Computed values

r²SCAN run on Sr4TaP in P4/nmm finished: total magnetic moment per atom = 0.00 Bohr magnetons per atom
r²SCAN run on La8FeIn2 in C2/m finished: total magnetic moment per atom = 0.00 Bohr magnetons per atom
r2SCAN+rVV10 run on YPu2I6 in C2/m finished: total magnetic moment per atom = 1.39 Bohr magnetons per atom
r²SCAN run on La2Al17 in R-3m finished: total magnetic moment per atom = 0.00 Bohr magnetons per atom
r2SCAN+rVV10 run on MnGeO4 in Cmmm finished: total magnetic moment per atom = 0.00 Bohr magnetons per atom
r²SCAN run on La5ZnSn2 in I4/mcm finished: total magnetic moment per atom = 0.13 Bohr magnetons per atom
r²SCAN run on TiCoNiAl in F-43m finished: total magnetic moment per atom = 0.50 Bohr magnetons per atom
r²SCAN run on Sr10Ge6F in I-42m finished: total magnetic moment per atom = 0.04 Bohr magnetons per atom